Formula & Space group & Case & Theory & Remark & Formation energy per atom [eV atom⁻¹] \\
\hline
Sc$_3$Fe$_2$Si$_3$ & Cmcm & - & r2SCAN meta-GGA & - & -0.68 \\
HgGeMoBr$_6$ & P-1 & - & r²SCAN+rVV10 & - & -0.61 \\
TiRuSi & Cm & no spin & r2SCAN meta-GGA & - & -0.93 \\
TlAgBe$_2$F$_6$ & C2/c & - & r2SCAN meta-GGA & - & -2.72 \\
CoNi15Zn4 & P4/mmm & - & r2SCAN meta-GGA & - & -0.09 \\
TaTiW$_2$ & Pm-3m & - & TPSS & doubtful: it includes the strain energy of another functional's geometry & 0.02 \\
Sc$_2$Ge$_2$Se$_5$ & Cm & - & DFT (PBEsol) & - & -1.03 \\
CaLaGaSn & Amm2 & - & r²SCAN+SOC & - & -0.76 \\
BaZrP$_2$ & R-3m & - & HSE06 hybrid DFT & - & -1.31 \\
rubidium hexafluorocobaltate(III) & P-1 & - & r²SCAN+U & - & -2.73 \\
CsMo$_3$Cl$_7$ & P-31c & - & r²SCAN+U+rVV10 & - & -1.14 \\
MnH3C7O3 & P-1 & - & r²SCAN+rVV10 & - & -0.35 \\
ScZr2Au & Immm & - & r2SCAN meta-GGA & - & -0.34 \\
AgSbTeSe & P4/mmm & - & r²SCAN+rVV10 & - & -0.11 \\
C$_{12}$H$_8$Br$_2$CoN$_4$ & Pnnm & - & r²SCAN+rVV10 & - & 0.02 \\
K2PbBiSb & Ima2 & - & r2SCAN meta-GGA & - & -0.34 \\